compound	symmetry	functional	CIELAB lightness L*	colour parameter a*	b* (CIELAB color)	CIE 1976 a,b chroma
hexagonal Cu3 Eu1 Pd2	P6/mmm, hexagonal	r2SCAN	78	1	4	4
Mg4Pd3In8	P-4m2	r2SCAN	93	0.00	2	2
tetragonal Ga3 Sr1 Zn1	I-4m2, tetragonal	r2SCAN	81	-2	0.00	2
trigonal Ag1 Pd2 Se3	P-3m1, trigonal	r2SCAN	78	1	2	2
WMoNiB2	Imm2	r2SCAN	78	0.00	4	4
tetragonal Ag2 Ru1 Sc3	P4/mmm, tetragonal	r2SCAN	73	3	7	8
orthorhombic B3 V1	Amm2, orthorhombic	r2SCAN	77	-1	3	3
tetragonal B2 Ni1 Ta2	P4/mbm, tetragonal	r2SCAN	74	1	0.00	1
Y8P3SeS4	R-3m	r2SCAN	43	47	-9	47
tetragonal Ca1 In9 Y2	P4/mmm, tetragonal	r2SCAN	90	-1	3	3
tetragonal Al1 Pt3 Si4 Sr2	P-4m2, tetragonal	r2SCAN	75	6	10	11
monoclinic Nb2 Pt1 S6	C2/m, monoclinic	r2SCAN+rVV10	65	-1	0.00	1
Ba2PdAg3Bi4	P-4m2	r2SCAN+rVV10	71	-1	-5	5
YRh4Ga3	R-3m	r2SCAN	77	-1	6	6
orthorhombic Ag1 Mg3 Rh2	Cmmm, orthorhombic	r2SCAN	82	-1	9	9
rhombohedral Mg2 Y1 Zn9	R-3m, rhombohedral	r2SCAN	86	-2	-1	2